DFT results

| Compound | Symmetry | Method | Result |
|---|---|---|---|
| CsK<sub>2</sub>Bi<sub>2</sub>Ta<sub>3</sub>O<sub>12</sub> | C2/m, No. 12 | DFT-r2SCAN | cell volume (40 atoms) 761.2 Å³; volume per atom 19.03 Å³ |
| Sc5Sb4Se | I4/m | PET-OMat-S (machine-learned potential) | cell volume (Z = 2) 491.5 Å³ |